Ag2HgSiSe2Te2 (space group Pm)
functional: DFT-PBEsol
unit cell volume: 442.3 Å³
number of formula units Z: 2
volume per atom: 27.64 Å³

ZnMgO2 (space group C222)
functional: DFT (r2SCAN)
cell volume V: 283.3 Å³
number of atoms in the cell: 24
volume per atom: 11.81 Å³

Sn3Sr2O8 (space group P63mc)
functional: r²SCANh
volume of the conventional unit cell: 399.6 Å³
number of atoms in the cell: 26

NaHgBS3 (space group P-6c2)
functional: r²SCAN+rVV10
unit cell volume (Z = 2): 265.0 Å³

InBiOS2 (space group P4/nmm)
functional: DFT (LDA)
conventional cell volume: 193.5 Å³
number of atoms in the cell: 10
volume per atom: 19.35 Å³

K2NiF4-type dicalcium silicate
functional: rigid-ion Morse (force field)
unit-cell volume (Z = 2): 154.0 Å³

CaYAuSn (space group F-43m)
functional: DFT (r2SCAN)
volume of the unit cell: 405.9 Å³
number of formula units Z: 4

Al3ScN4 (space group Amm2)
functional: DFT (r2SCAN)
unit-cell volume (16 atoms): 182.2 Å³
volume per atom: 11.39 Å³